DFT-HSE06 predicts that RbV₂WO₈ (C2/m, no. 12) has a computed band gap of 0.00 eV.
GW (G₀W₀@r2SCAN) predicts that Ag₂HgSiS₄ (Pmn2₁, no. 31) has a computed band gap of 1.73 eV.
DFT-r2SCAN predicts that La2Pd2SiP (P-6m2) has a computed band gap of 0.00 eV.
DFT-HSE06 gives Sr3GaHO4 (I4/mcm) a computed band gap of 5.73 eV.